Crystal  Symmetry  System  Method  Remark  Result  lab value
Y2FeNiAl4  Amm2, No. 38  -  r2SCAN meta-GGA  -  ρλ along the worst axis 32.3 ×10⁻¹⁶ Ω m²  -
Hf3Ni  Cmcm, No. 63  -  r2SCAN meta-GGA  -  EFG Vzz (Ni) 6.33 ×10²¹ V/m²; EFG asymmetry parameter η at the Ni site 0.19; Ni NQCC (absolute value) 24.8 MHz; position of the highest-frequency peak in the nickel NQR spectrum 12.5 MHz  -
V2Ga  I4/mmm  -  AM05  -  D(E) averaged from about 0.2 eV below to about 0.2 eV above EF 0.932 states/eV per atom; mean Fermi velocity ⟨vF⟩ 2.638 10⁵ m/s  -
ordered Nb4B2SnSe0.5S0.5  Imm2, No. 44  -  DFT (PBEsol)  -  mixing energy relative to Nb4B2SnS and Nb4B2SnSe in the P-6m2 structure 3.984 meV/atom  -
1T-SnSe2  P-3m1, No. 164  -  r2SCAN+rVV10  -  thermal pressure coefficient along the a axis at room temperature 1.6 MPa/K; b-axis thermal pressure coefficient at room temperature 1.6 MPa/K; thermal pressure coefficient along the c axis at room temperature 0.61 MPa/K  -
wurtzite-stannite Cu2HgGeS4  Pmn21  -  r2SCAN meta-GGA  -  Fröhlich effective mass for holes 0.78 m0; Frohlich mass (electron) 0.095 m0  -
Zr2RuGa3  P6_3/mmc, No. 194  -  r2SCAN meta-GGA  -  DOS at EF 0.53 per eV per atom  -
AuCl3  P21/c  -  MS2  -  ΔEf -0.29 eV per atom  formation enthalpy -118.4 kJ/mol (298 K)
scheelite-type BaWO4  I4_1/a, No. 88  H_i  DD-RSH-CAM  further charges may be stable  transition level (+/-) above Ev 5.61 eV; transition level (+/-) below Ec 2.65 eV  -
RbK2Gd(AsO4)2  P-3m1, No. 164  -  r2SCAN meta-GGA  -  electron occupation of the 4p subshell per rubidium atom 6.0; normalized first moment of the occupied Rb 4p projected density of states about the VBM -8.62 eV; electron occupation of the 3p subshell per potassium atom 6.0; normalized first moment of the occupied K 3p projected density of states about the VBM -11.59 eV; electron occupation of the 5d subshell per gadolinium atom 1.3; normalized first moment of the occupied Gd 5d projected density of states about the VBM -3.13 eV  -
Ba3SnNb2O9  P-3m1, No. 164  119Sn nuclear gamma resonance (NGR) spectrum  r2SCAN meta-GGA  -  tin isomer shift referenced to SnO2 or CaSnO3 4.17 mm/s; QS(Sn) 0.27 mm/s; EFG Vzz (Sn) -3.21 ×10²¹ V/m²; EFG asymmetry parameter η at the Sn site 0.00  -
TiSi2  Fddd, No. 70  N_i diffusion, C54  r2SCAN meta-GGA  -  migration barrier height along [0 1 1] 0.93 eV; upper bound on the 3D migration barrier 0.96 eV  -